Computed values

Task: estimate the DD-RSH-CAM result for C16H16N2Te4 (P-1).
Answer: calculated VBM–CBM gap 1.76 eV

Task: estimate the DFT-r2SCAN result for ordered Ta7W0.5Mo0.5 (P4/mmm).
Answer: elastic constant C11 297 GPa, elastic constant C12 173 GPa, elastic constant C13 169 GPa, elastic constant C33 295 GPa, elastic constant C44 68.0 GPa and elastic constant C66 70.3 GPa

Task: estimate the DFT-r2SCAN result for La2NiPtSi4 (Amm2).
Answer: interband ε_2 at 0.5 eV 63, interband ε_2 at 0.75 eV 38, interband ε_2 at 1 eV 30, interband ε_2 at 1.25 eV 30, interband ε_2 at 1.5 eV 25 and interband ε_2 at 2 eV 18

Task: estimate the DFT-r2SCAN result for CoRh2 (Pnma).
Answer: bulk modulus 250 GPa